Pb₂MgSe₃ (space group P3̄m1) | PET-OMAD-S (machine-learned potential) | S(298.15 K): 273.06 J/(mol K)
ZrAl₂Ga (space group I4/mmm) | DFT (PBEsol) | S(298.15 K): 114.04 J/(mol K)